DFT results

wurtzite SnC, -0.75% biaxial strain in the (0001) plane by PBE -> min. optical phonon freq. at Γ (imag. as negative) 96.65 cm-1